DFT results

Within r2SCAN + SOC, LiPdIO6 (P-31c) is found to have a spin-orbit-induced spin splitting in the valence band of 0.00 meV, a spin-splitting coefficient α$_{VB}$ of 0.00 eV Å, a spin-orbit-induced spin splitting in the conduction band of 0.00 meV and a spin-splitting strength α in the conduction band of 0.00 eV Å.
Within r2SCAN + SOC, Tl$_{2}$BaTa$_{2}$O$_{7}$ (I4/mmm) is found to have a spin-orbit-induced spin splitting in the valence band of 0.00 meV, a spin-splitting coefficient α$_{VB}$ of 0.00 eV Å, a spin-orbit-induced spin splitting in the conduction band of 0.00 meV and a spin-splitting strength α in the conduction band of 0.00 eV Å.
Rb3PbIn3O8 (R-3m) was studied in r2SCAN + SOC, where its spin-orbit-induced spin splitting in the valence band equals 0.00 meV, its spin-splitting coefficient α$_{VB}$ equals 0.00 eV Å, its spin-orbit-induced spin splitting in the conduction band equals 0.00 meV and its spin-splitting strength α in the conduction band equals 0.00 eV Å.
Within r2SCAN + SOC, ReSi$_{2}$O$_{3}$(PO$_{4}$)$_{3}$ (P$\bar{1}$) is found to have a spin-orbit-induced spin splitting in the valence band of 0.00 meV, a spin-splitting coefficient α$_{VB}$ of 0.00 eV Å, a spin-orbit-induced spin splitting in the conduction band of 0.00 meV and a spin-splitting strength α in the conduction band of 0.00 eV Å.
Tl$_{2}$CaCl$_{3}$F (Immm) was studied in r2SCAN + SOC, where its spin-orbit-induced spin splitting in the valence band equals 0.00 meV, its spin-splitting coefficient α$_{VB}$ equals 0.00 eV Å, its spin-orbit-induced spin splitting in the conduction band equals 0.00 meV and its spin-splitting strength α in the conduction band equals 0.00 eV Å.
Within r2SCAN + SOC, Ba$_{5}$P$_{2}$OSe (Cmc2$_{1}$) is found to have a spin-orbit-induced spin splitting in the valence band of 21 meV, a spin-splitting coefficient α$_{VB}$ of 0.56 eV Å and a spin-orbit-induced spin splitting in the conduction band of 0.00 meV.
C8H20N6NiS2 (P-1) was studied in r2SCAN + SOC, where its spin-orbit-induced spin splitting in the valence band equals 0.00 meV, its spin-splitting coefficient α$_{VB}$ equals 0.00 eV Å, its spin-orbit-induced spin splitting in the conduction band equals 0.00 meV and its spin-splitting strength α in the conduction band equals 0.00 eV Å.
Sr$_{22}$Nb$_{10}$O$_{47}$ (P1) was studied in r2SCAN + SOC, where its spin-orbit-induced spin splitting in the valence band equals 0.00 meV, its spin-orbit-induced spin splitting in the conduction band equals 0.00 meV and its spin-splitting strength α in the conduction band equals 0.06 eV Å.
Within r2SCAN + SOC, C15H12MoN2O6 (P-1) is found to have a spin-orbit-induced spin splitting in the valence band of 0.00 meV, a spin-splitting coefficient α$_{VB}$ of 0.00 eV Å, a spin-orbit-induced spin splitting in the conduction band of 0.00 meV and a spin-splitting strength α in the conduction band of 0.00 eV Å.
Within r2SCAN + SOC, RbAuBr$_{2}$ (R$\bar{3}$m) is found to have a spin-orbit-induced spin splitting in the valence band of 0.00 meV, a spin-splitting coefficient α$_{VB}$ of 0.00 eV Å, a spin-orbit-induced spin splitting in the conduction band of 0.00 meV and a spin-splitting strength α in the conduction band of 0.00 eV Å.
Within r2SCAN + SOC, Na$_{2}$InCl$_{5}$ (Cmcm) is found to have a spin-orbit-induced spin splitting in the valence band of 0.00 meV, a spin-splitting coefficient α$_{VB}$ of 0.00 eV Å, a spin-orbit-induced spin splitting in the conduction band of 0.00 meV and a spin-splitting strength α in the conduction band of 0.00 eV Å.
Within r2SCAN + SOC, SrSnO3 (Cmcm) is found to have a spin-orbit-induced spin splitting in the valence band of 0.00 meV, a spin-splitting coefficient α$_{VB}$ of 0.00 eV Å, a spin-orbit-induced spin splitting in the conduction band of 0.00 meV and a spin-splitting strength α in the conduction band of 0.00 eV Å.
Rb$_{2}$TlCaCl$_{5}$ (P4/mmm) was studied in r2SCAN + SOC, where its spin-orbit-induced spin splitting in the valence band equals 0.00 meV, its spin-splitting coefficient α$_{VB}$ equals 0.00 eV Å, its spin-orbit-induced spin splitting in the conduction band equals 0.00 meV and its spin-splitting strength α in the conduction band equals 0.00 eV Å.
Within r2SCAN + SOC, CsLiTiSe3 (Cmcm) is found to have a spin-orbit-induced spin splitting in the valence band of 0.00 meV, a spin-splitting coefficient α$_{VB}$ of 0.00 eV Å, a spin-orbit-induced spin splitting in the conduction band of 0.00 meV and a spin-splitting strength α in the conduction band of 0.00 eV Å.
Within r2SCAN + SOC, Cs4OBr2 (I4/mmm) is found to have a spin-orbit-induced spin splitting in the valence band of 0.00 meV, a spin-splitting coefficient α$_{VB}$ of 0.00 eV Å, a spin-orbit-induced spin splitting in the conduction band of 0.00 meV and a spin-splitting strength α in the conduction band of 0.00 eV Å.
Within r2SCAN + SOC, YBi$_{2}$InO$_{6}$ (P2$_{1}$/c) is found to have a spin-orbit-induced spin splitting in the valence band of 0.00 meV, a spin-splitting coefficient α$_{VB}$ of 0.00 eV Å, a spin-orbit-induced spin splitting in the conduction band of 0.00 meV and a spin-splitting strength α in the conduction band of 0.00 eV Å.
CaMg$_{30}$ZnO$_{32}$ (P4/mmm) was studied in r2SCAN + SOC, where its spin-orbit-induced spin splitting in the valence band equals 0.00 meV, its spin-splitting coefficient α$_{VB}$ equals 0.00 eV Å, its spin-orbit-induced spin splitting in the conduction band equals 0.00 meV and its spin-splitting strength α in the conduction band equals 0.00 eV Å.
KCdAsBr$_{6}$ (P312) was studied in r2SCAN + SOC, where its spin-orbit-induced spin splitting in the valence band equals 63 meV and its spin-orbit-induced spin splitting in the conduction band equals 130 meV.
KBiSnS$_{3}$ (P2$_{1}$/m) was studied in r2SCAN + SOC, where its spin-orbit-induced spin splitting in the valence band equals 0.00 meV, its spin-splitting coefficient α$_{VB}$ equals 0.00 eV Å, its spin-orbit-induced spin splitting in the conduction band equals 0.00 meV and its spin-splitting strength α in the conduction band equals 0.00 eV Å.
Ca$_{5}$NbN$_{5}$ (Cm) was studied in r2SCAN + SOC, where its spin-orbit-induced spin splitting in the valence band equals 0.00 meV and its spin-orbit-induced spin splitting in the conduction band equals 0.00 meV.
Sr$_{4}$GeSe$_{5}$ (I4) was studied in r2SCAN + SOC, where its spin-orbit-induced spin splitting in the valence band equals 87 meV and its spin-orbit-induced spin splitting in the conduction band equals 0.00 meV.
Mg$_{2}$PoSe (I$\bar{4}$2d) was studied in r2SCAN + SOC, where its spin-orbit-induced spin splitting in the valence band equals 0.00 meV and its spin-orbit-induced spin splitting in the conduction band equals 0.00 meV.
Within r2SCAN + SOC, AgSbF$_{4}$ (I4$_{1}$md) is found to have a spin-orbit-induced spin splitting in the valence band of 0.00 meV, a spin-splitting coefficient α$_{VB}$ of 0.16 eV Å and a spin-orbit-induced spin splitting in the conduction band of 9 meV.
La2H4S (R-3m) was studied in r2SCAN + SOC, where its spin-orbit-induced spin splitting in the valence band equals 0.00 meV, its spin-splitting coefficient α$_{VB}$ equals 0.00 eV Å, its spin-orbit-induced spin splitting in the conduction band equals 0.00 meV and its spin-splitting strength α in the conduction band equals 0.00 eV Å.
CdAl$_{4}$Sb$_{4}$S (R3m) was studied in r2SCAN + SOC, where its spin-orbit-induced spin splitting in the valence band equals 0.00 meV, its spin-orbit-induced spin splitting in the conduction band equals 2 meV and its spin-splitting strength α in the conduction band equals 0.21 eV Å.
Within r2SCAN + SOC, Li2GeF6 (P42/mnm) is found to have a spin-orbit-induced spin splitting in the valence band of 0.00 meV, a spin-splitting coefficient α$_{VB}$ of 0.00 eV Å, a spin-orbit-induced spin splitting in the conduction band of 0.00 meV and a spin-splitting strength α in the conduction band of 0.00 eV Å.
Within r2SCAN + SOC, Au$_{2}$SnS$_{3}$ (Cmc2$_{1}$) is found to have a spin-orbit-induced spin splitting in the valence band of 0.00 meV and a spin-orbit-induced spin splitting in the conduction band of 5 meV.
Within r2SCAN + SOC, CaY$_{2}$F$_{8}$ (P4/mmm) is found to have a spin-orbit-induced spin splitting in the valence band of 0.00 meV, a spin-splitting coefficient α$_{VB}$ of 0.00 eV Å, a spin-orbit-induced spin splitting in the conduction band of 0.00 meV and a spin-splitting strength α in the conduction band of 0.00 eV Å.
danburite (CaSi$_{2}$B$_{2}$O$_{8}$) was studied in r2SCAN + SOC, where its spin-orbit-induced spin splitting in the valence band equals 0.00 meV, its spin-splitting coefficient α$_{VB}$ equals 0.00 eV Å, its spin-orbit-induced spin splitting in the conduction band equals 0.00 meV and its spin-splitting strength α in the conduction band equals 0.00 eV Å.
Within r2SCAN + SOC, BiMg$_{2}$SbO$_{6}$ (R3) is found to have a spin-orbit-induced spin splitting in the valence band of 4 meV, a spin-orbit-induced spin splitting in the conduction band of 17 meV and a spin-splitting strength α in the conduction band of 0.30 eV Å.
Ba3(BO3)As (P63/mmc) was studied in r2SCAN + SOC, where its spin-orbit-induced spin splitting in the valence band equals 0.00 meV, its spin-splitting coefficient α$_{VB}$ equals 0.00 eV Å, its spin-orbit-induced spin splitting in the conduction band equals 0.00 meV and its spin-splitting strength α in the conduction band equals 0.00 eV Å.
Within r2SCAN + SOC, La$_{2}$O$_{2}$ICl (P4mm) is found to have a spin-orbit-induced spin splitting in the valence band of 0.00 meV and a spin-orbit-induced spin splitting in the conduction band of 0.00 meV.